First-principles data

* Fr2LaInI6 (space group Fm-3m): hybrid DFT (HSE06) volume of the unit cell (Z = 4) 2209 Å³, volume per atom 55.22 Å³
* Ta2Ni9Cu (space group P4/mmm): DFT (r2SCAN) volume of the unit cell 138.7 Å³, number of atoms in the cell 12, volume per atom 11.56 Å³
* CdPb3 (space group Pm-3m): DFT (r2SCAN) volume of the unit cell 117.0 Å³, number of formula units Z 1
* Ti4MoWC4 (space group Pm): PET-MAD-S 1.6 (machine-learned potential) volume of the unit cell 116.1 Å³, number of formula units Z 1, volume per atom 11.61 Å³
* NbPd4Pt (space group Cmmm): DFT (r2SCAN) volume of the unit cell (12 atoms) 183.5 Å³
* La2LuAlO6 (space group C2/m): hybrid DFT (HSE06) volume of the unit cell (20 atoms) 254.6 Å³, volume per atom 12.73 Å³
* YScCSe (space group P-3m1): PET-MAD-S 1.6 (machine-learned potential) volume of the unit cell (Z = 2) 146.6 Å³, volume per atom 18.32 Å³
* BiGa (space group Fm-3m): DFT-PBE volume of the unit cell 216.2 Å³, number of formula units Z 4
* LuFeC2 (space group Amm2): DFT (r2SCAN) volume of the unit cell (Z = 2) 92.40 Å³
* ZrFe2P2 (space group P-3m1): DFT (r2SCAN) volume of the unit cell (Z = 1) 73.90 Å³, volume per atom 14.78 Å³
* RbPdO6Br (space group P312): DFT (LDA) volume of the unit cell (Z = 1) 131.3 Å³, volume per atom 14.59 Å³
* Y3NiIn2Al3 (space group P-62m): MACE-MPA-0 (machine-learned potential) volume of the unit cell (Z = 1) 195.9 Å³, volume per atom 21.76 Å³
* Nb2Mn3Si (space group R-3m): r2SCAN+rVV10 volume of the unit cell (hexagonal axes, Z = 3) 242.6 Å³, volume per atom 13.48 Å³
* Be2Zn3S3Te2 (space group R3m): hybrid DFT (HSE06) volume of the unit cell (hexagonal axes, 30 atoms) 629.2 Å³, volume per atom 20.97 Å³
* NiRu3Cu8 (space group P-3m1): HSEsol volume of the unit cell 141.9 Å³, number of formula units Z 1, volume per atom 11.82 Å³
* GeSSe (space group P3m1): PET-MAD-S 1.6+D3(BJ) (machine-learned potential) volume of the unit cell (Z = 1) 63.39 Å³, volume per atom 21.13 Å³
* Zr2PtS6 (space group P-31m): PET-MAD-S 1.6+D3(BJ) (machine-learned potential) volume of the unit cell (9 atoms) 196.9 Å³
* CsLuS2 (space group P6_3/mmc): DFT (r2SCAN) volume of the unit cell 222.1 Å³, number of atoms in the cell 8
* ScHfCu2 (space group P4/mmm): rev-vdW-DF2 volume of the unit cell 67.58 Å³, number of atoms in the cell 4
* chalcopyrite CdSnAs2: DFT (r2SCAN) volume of the unit cell (Z = 4) 454.4 Å³, volume per atom 28.40 Å³
* B2 NiSi: MACE-MPA-0 (machine-learned potential) volume of the unit cell (2 atoms) 22.26 Å³
* PbCdSSe (space group R3m): DFT-PBEsol volume of the unit cell (hexagonal axes, 12 atoms) 286.0 Å³
* Mn3Fe3Ni2 (space group P4mm): MEAM (force field) volume of the unit cell (Z = 1) 95.16 Å³
* Li (space group Fm-3m): DFT (LDA) volume of the unit cell (4 atoms) 73.78 Å³